Computed values

| crystal | space group | case | functional | result | measured |
|---|---|---|---|---|---|
| Pt4Ni4Ga | No. 139 | - | MACE-MPA-0 (machine-learned potential) | B_0 218 GPa | - |
| Rb2Th2S5 | No. 64 | temp. 300 K | r2SCAN+rVV10 | median free path of the heat carriers 30 nm; median v_g (heat carriers) 2.2 km s⁻¹; median τ_ph (heat carriers) 13 ps | - |
| geikielite (magnesium titanate) | No. 148 | r²SCAN-relaxed geometry | DD-RSH-CAM | calculated minimum direct band gap 6.79 eV | band gap 3.7 eV (298 K) |
| In4P2AsSb | No. 156 | - | GGA-PBEsol | formation energy per atom -0.12 eV per atom | - |
| Pnnm PtGe2(110) on Cmc21 WP2(111) | - | - | r2SCAN+rVV10 | work of separation W_sep 1.99 J/m2; minimum atom–atom distance between film and substrate 2.43 Å; Φ(PtGe2) − Φ(WP2) -0.175 eV | - |
| Tl6SeI2Br2 | No. 12 | - | r2SCAN+rVV10 | first-neighbor distance r(Tl–Se) 2.97 Å; first-neighbor distance r(Tl–Br) 3.16 Å; first-neighbor distance r(Tl–I) 3.32 Å | - |
| hexagonal antiperovskite Ba3SbN | No. 194 | H_i center, growth conditions giving the lowest defect formation energy | r2SCAN+rVV10 with HSE06 band edges | E_form at the VBM (q = +1) -0.47 eV; E_form at the VBM (q = -1) 1.99 eV | - |
| Y3Pt2Ga7 | No. 65 | - | r²SCAN | width of the hyperbolic frequency range 0.00 eV; mean interband ε″ (800–2500 nm) 37 | - |
| T′-neodymium cuprate | - | - | r²SCAN | c_V(298 K) 0.349 J/g·K | - |
| ZrMnFe | No. 74 | - | r²SCAN | unscreened Drude plasma energy 3.31 eV; minimum unscreened plasma energy over polarizations 3.17 eV; lowest volume plasmon energy E_p 9.47 eV; solar absorptance α_s (opaque) 41 %; VLT (10 nm film) 17 %; width of the hyperbolic frequency range 0.00 eV | - |
| Ge11Si18P3 | No. 1 | - | r²SCAN | average QTAIM atomic volume of Ge 22.3 Å³; average QTAIM atomic volume of Si 19.0 Å³; average QTAIM atomic volume of P 26.8 Å³ | - |
| MgMn2Pd3 | P2/m | - | r²SCAN | average QTAIM atomic volume of Mg 5.4 Å³; average QTAIM atomic volume of Mn 11.8 Å³; average QTAIM atomic volume of Pd 20.4 Å³ | - |